{"compound": "monoclinic BiSb3Se3Te3", "space_group": "Cm", "system": "two-dimensional (2D) nanosheet, 1L", "method": "SevenNet-l3i5+D3(BJ) (machine-learned potential)", "cleavage energy [J/m²]": 0.41}
{"compound": "monoclinic BiInTe3", "space_group": "C2/m", "system": "two-dimensional (2D) nanosheet, 2-layer slab", "method": "PBEsol+D3(BJ)", "remark": "doubtful: it includes the strain energy of another functional's geometry", "cleavage energy [J/m²]": 0.79}